## AuGeLa$_2$ [Amm2, orthorhombic]
PET-OMat-S (machine-learned potential) results
remark: without LO-TO splitting
ω$_{max}$(Γ): 139 1/cm

## Ra2Ca2P2O [I4/mmm]
r2SCAN+rVV10 results
enthalpy of formation: -1.84 eV/atom

## AuCs$_2$Pd$_2$ [R-3m, rhombohedral]
r2SCAN+rVV10 results
small-sphere absorption in water over the 400–700 nm range: 38 μm²/μm³
small-sphere absorption in water over the 700–1350 nm range: 12 μm²/μm³

## Ce$_3$O$_{12}$SrTi$_4$ [Pm, monoclinic]
r2SCAN+U results
opposite-spin valence band edge below the VBM: 3.48 eV
spin splitting between the conduction band edges: 0.61 eV

## Ca3SnTe4 [P4/mmm]
r2SCAN+rVV10 results
enthalpy of formation: -1.50 eV/atom

## CuInS$_4$Y$_2$ [Cmcm, orthorhombic], holes
HSE06 with spin–orbit coupling results
900 K Seebeck coefficient when doped to 1e+18 carriers per cubic centimeter: 607 μV/K
900 K Seebeck coefficient when doped to 1e+19 carriers per cubic centimeter: 411 μV/K
900 K Seebeck coefficient when doped to 1e+20 carriers per cubic centimeter: 227 μV/K
900 K Seebeck coefficient when doped to 1e+21 carriers per cubic centimeter: 107 μV/K

## Au$_3$HfPd$_4$ [I4/mmm, tetragonal]
DFT-r2SCAN results
enthalpy of formation: -0.48 eV/atom

## Mg6SnO8 [Fm-3m], O vacancy, site 24e at 0.24 0 0, in the growth that favours it most
r2SCAN with HSE06 band edges results
remark: further charges may be stable; The perfect crystal gains by a distortion that a defect or a carrier set off in another calculation, so it is probably unstable at 0 K, and these numbers are for the undistorted form
formation energy for E$_F$ in the middle of the band gap: 2.39 eV

## KAuO2 [Pmmm], holes
r2SCAN with spin–orbit coupling results
300 K Seebeck coefficient when doped to 1e+18 carriers per cubic centimeter: 594 μV/K
300 K Seebeck coefficient when doped to 1e+19 carriers per cubic centimeter: 397 μV/K
300 K Seebeck coefficient when doped to 1e+20 carriers per cubic centimeter: 213 μV/K
300 K Seebeck coefficient when doped to 1e+21 carriers per cubic centimeter: 109 μV/K

## ordered GeSe$_{0.5}$S$_{0.5}$ [Cm, monoclinic]
mBJ results
remark: doubtful
conduction-band effective mass: 0.34 m0

## AuCCuSc$_2$ [P4/mmm, tetragonal]
DFT-r2SCAN results
unscreened Drude plasma frequency ħω_p: 5.04 eV
minimum principal-axis bare plasma energy ħω_p,min: 4.86 eV
lowest plasmon energy: 12.90 eV
solar absorptance of an opaque sample: 45 %
T$_{vis}$ of a 10 nm film: 31 %
spectral width of the hyperbolic regime: 0.00 eV

## ferroelectric orthorhombic O$_2$Zr, P$_{i}$
r2SCAN with HSE06 band edges results
trap level E$_t$ − E$_v$ (3+/5+): 2.57 eV
trap depth E$_c$ − E$_t$ (3+/5+): 2.92 eV
trap level E$_t$ − E$_v$ (+/3+): 3.29 eV
trap depth E$_c$ − E$_t$ (+/3+): 2.20 eV
trap level E$_t$ − E$_v$ (−/+): 3.80 eV
trap depth E$_c$ − E$_t$ (−/+): 1.70 eV

## BaGd$_2$O$_5$Pd [P4/mbm, tetragonal], (100) surface plane, Gd termination above 2 O, from the bulk band edges
DFT-r2SCAN results
E$_{vac}$ − E$_{CBM}$: 1.45 eV

## AgBa$_4$Ga [P4/mmm, tetragonal]
r2SCAN+rVV10 results
volume dependence of the magnetic moment, ∂ln m/∂ln V: 0.27
bulk modulus B: 16.4 GPa

## AsInSr [Pnma, orthorhombic], n-type carriers
r2SCAN with spin–orbit coupling results
remark: The undoped crystal's own electrons and holes change the coefficient by 10 μV/K or more up to 10²⁰ per cm³ at 300 K, up to 10²¹ at 600 K and up to 10²¹ at 900 K, and the second set's often at heavier doping and lower temperature too. Those values hang on the overlap, and on giving electrons and holes the same relaxation time. r2SCAN can close a real gap. HSE06 gives these bands no gap
900 K Seebeck coefficient when doped to 1e+18 carriers per cubic centimeter: -3 μV/K
900 K Seebeck coefficient when doped to 1e+19 carriers per cubic centimeter: -4 μV/K
900 K Seebeck coefficient when doped to 1e+20 carriers per cubic centimeter: -12 μV/K
900 K Seebeck coefficient when doped to 1e+21 carriers per cubic centimeter: -51 μV/K

## Al$_2$ILiS$_3$ [Cm, monoclinic]
AFQMC results
cohesive energy (E$_{coh}$): 4.062 eV/atom

## AlCrLa$_3$Se$_7$ [P1, triclinic]
r2SCAN+rVV10 results
ΔE$_{hull}$: 0.0 meV atom⁻¹
cohesive energy (E$_{coh}$): 5.09 eV/atom
ρ$_{calc}$: 5.69 g/cm^3

## Ti6ON [P-31c]
DFT-r2SCAN results
elongation of the equilibrium crystal shape: 1.13
flatness of the Wulff construction: 1
area fraction of the dominant facet family in the Wulff shape: 42 %
average surface energy of the equilibrium crystal shape: 2.18 J m⁻²
formation energy of a 5 nm nanoparticle: -1.062 eV/atom
particle sphericity from the Wulff construction: 0.94

## AsBiLu$_2$ [R-3m, rhombohedral]
optB88-vdW results
lowest q = 0 optical phonon frequency ν$_{opt}$ (minus sign if imaginary): 82.80 1/cm

## RuTi$_5$ [P4/mmm, tetragonal]
DFT-r2SCAN results
incompressibility: 132 GPa

## Fr$_2$I$_6$Ta [I4/mmm, tetragonal]
r2SCAN+rVV10 results
local magnetic moment on Ta: 0.68 μB

## LaPd$_5$Sb$_2$ [Immm, orthorhombic]
DFT-r2SCAN results
small-sphere absorption in water over the 400–700 nm range: 22 μm²/μm³
small-sphere absorption in water over the 700–1350 nm range: 6.5 μm²/μm³

## ZrSnF6 [Fm-3m]
DFT-r2SCAN results
remark: has imaginary modes
static relative permittivity: 15.0

## GaIn$_5$P$_6$ [P3m1, trigonal]
PET-OMAD-S (machine-learned potential) results
cell volume per atom: 24.5 Å³/atom